r2SCAN+U gives tetragonal Mg₃₀CrSnO₃₂ (space group P4/mmm, tetragonal) an E_above_hull of 87 meV atom⁻¹, a theoretical density of 3.81 g cm⁻³ and an energy of formation including the spin-orbit interaction of -2.888 eV/atom.
r2SCAN gives Cs2C2 (space group P-62m) an E_above_hull of 237 meV atom⁻¹, an energy of cohesion of 3.96 eV/atom and a theoretical density of 3.77 g cm⁻³.
r2SCAN+U predicts that orthorhombic NaNp₂F₉ (space group Pnma, orthorhombic) has an E_above_hull of 0.0 meV atom⁻¹ and a theoretical density of 6.66 g cm⁻³.
r2SCAN predicts that alpha-tristrontium phosphate (space group R3̄m, rhombohedral) has an E_above_hull of 0.0 meV atom⁻¹, an energy of cohesion of 5.84 eV/atom and a theoretical density of 4.52 g cm⁻³. As measured, Sr3(PO4)2 (R-3m) has a density of 4.53 g/cm³ (trigonal).
r2SCAN+rVV10 predicts that Li2Pu2Br7 (space group P-1) has an E_above_hull of 139 meV atom⁻¹, an energy of cohesion of 3.64 eV/atom, a theoretical density of 3.61 g cm⁻³ and an energy of formation including the spin-orbit interaction of -1.678 eV/atom.
r2SCAN+rVV10 predicts that triclinic C₁₂H₂₀N₁₀O₆Zn (space group P1̄, triclinic) has an E_above_hull of 194 meV atom⁻¹, an energy of cohesion of 4.55 eV/atom and a theoretical density of 1.70 g cm⁻³.
r2SCAN predicts that Pb2O(SO4) (space group C2/m) has an E_above_hull of 0.0 meV atom⁻¹, an energy of cohesion of 4.37 eV/atom, a theoretical density of 6.95 g cm⁻³ and an energy of formation including the spin-orbit interaction of -1.448 eV/atom. In experiments on it, the density is 6.92 g/cm³ (298 K) and the formation enthalpy is -1182 kJ/mol (lanarkite, 298 K).
r2SCAN+rVV10 predicts that monoclinic C₁₄H₈F₆N₂ (space group P2₁/c, monoclinic) has an E_above_hull of 324 meV atom⁻¹, an energy of cohesion of 5.14 eV/atom and a theoretical density of 1.75 g cm⁻³.